compound	space group	functional	result
TcRb2Cl4F2	C2/m	r²SCAN+rVV10	separation of the two highest valence bands in the VBM spin channel 0.02 eV
Li2Ni3P4O14	P21/c	r²SCAN+U	separation of the two highest valence bands in the VBM spin channel 0.02 eV
FeSeO4F	P-1	r²SCAN+U	separation of the two highest valence bands in the VBM spin channel 0.03 eV
CrSe2	R3m	r²SCAN+rVV10	separation of the two highest valence bands in the VBM spin channel 0.05 eV
PbNiF6	R-3	r²SCAN+U	separation of the two highest valence bands in the VBM spin channel 0.00 eV
CaNi2As2O8	R-3	r²SCAN+U	separation of the two highest valence bands in the VBM spin channel 0.00 eV
MoOF	P3m1	r²SCAN+U+rVV10	separation of the two highest valence bands in the VBM spin channel 1.37 eV
Fe5NbP6O24	P1	r²SCAN+U	separation of the two highest valence bands in the VBM spin channel 1.20 eV; energy separation between the spin-up and spin-down valence-band maxima 0.45 eV
CoMg3O4	Cmmm	r²SCAN+U	separation of the two highest valence bands in the VBM spin channel 0.00 eV
ReK2I2Br4	C2/m	r²SCAN+rVV10	separation of the two highest valence bands in the VBM spin channel 0.03 eV
IrRbF5	C2/c	r²SCAN	separation of the two highest valence bands in the VBM spin channel 0.00 eV
Ca3CoIrO6	C2/c	r²SCAN+U	separation of the two highest valence bands in the VBM spin channel 0.00 eV